Calculated properties

- NiRhPdPt [#119]: DFT-r2SCAN volume magnetization μ0M 0.60 T, spin polarization at the Fermi level -55 %
- Fr2NpCl6 [#225]: r²SCAN+U volume magnetization μ0M 0.11 T
- SnIrS4 [C2/m]: r²SCAN+rVV10 volume magnetization μ0M 0.026 T, spin polarization at the Fermi level -2 %
- tetragonal dimanganese antimonide [#129]: DFT-r2SCAN volume magnetization μ0M 0.18 T, spin polarization at the Fermi level 52 %; vs observed: saturation magnetisation 0.29 T (293 K)
- Cr13Mn3 [Amm2]: DFT-r2SCAN volume magnetization μ0M 0.045 T, spin polarization at the Fermi level 12 %
- Ba6SnO2 [#12]: r²SCAN+rVV10 volume magnetization μ0M 0.053 T, spin polarization at the Fermi level 1 %
- TaMnNi6 [#123]: DFT-r2SCAN volume magnetization μ0M 0.62 T, spin polarization at the Fermi level -34 %
- Rb6NbP4 [#186]: r²SCAN+rVV10 volume magnetization μ0M 0.029 T, spin polarization at the Fermi level -99 %